Q: What does Slack's formula on r²SCAN+rVV10's elastic constants give for BeCdGe2P4 (I-4)?
A: The κL (Slack, 300 K) is 12.7 W/m·K.